First-principles data

Task: estimate the DFT-r2SCAN result for Ba2Pd6CuSb [C2/m].
Answer: minimum Pd–Cu interatomic distance 2.56 Å, minimum Pd–Sb interatomic distance 2.60 Å and minimum Ba–Pd interatomic distance 3.25 Å

Task: estimate the r2SCAN+rVV10 result for C$_8$H$_4$O$_4$Sn [C2, no. 5].
Answer: minimum H–C interatomic distance 1.08 Å, minimum C–O interatomic distance 1.24 Å, shortest C–C bond length 1.39 Å and minimum Sn–O interatomic distance 2.21 Å

Task: estimate the r2SCAN+U result for Ni$_2$P$_5$O$_{16}$ [P2/c, no. 13].
Answer: minimum P–O interatomic distance 1.49 Å and minimum Ni–O interatomic distance 1.86 Å

Task: estimate the DFT-r2SCAN result for TiPt$_5$ [Cmmm, no. 65].
Answer: minimum Ti–Pt interatomic distance 2.70 Å and shortest Pt–Pt bond length 2.73 Å

Q: What does DFT-r2SCAN give for rhombohedral KNbO$_3$?
A: The minimum Nb–O interatomic distance is 1.89 Å and the minimum K–O interatomic distance is 2.76 Å.

Q: What does r2SCAN+rVV10 give for RbBr2Cl [R3m]?
A: The minimum Br–Cl interatomic distance is 2.45 Å, the shortest Br–Br bond length is 2.51 Å and the minimum Rb–Cl interatomic distance is 3.32 Å.

Task: estimate the r2SCAN+rVV10 result for KNa$_2$NpCl$_6$ [R3, no. 146].
Answer: minimum Na–Cl interatomic distance 2.72 Å, minimum Np–Cl interatomic distance 2.75 Å and minimum K–Cl interatomic distance 3.03 Å

Q: What does r2SCAN+rVV10 give for Rb$_3$Ac$_2$BiS$_6$ [C2/m, no. 12]?
A: The minimum Bi–S interatomic distance is 2.88 Å, the minimum Ac–S interatomic distance is 2.99 Å and the minimum Rb–S interatomic distance is 3.33 Å.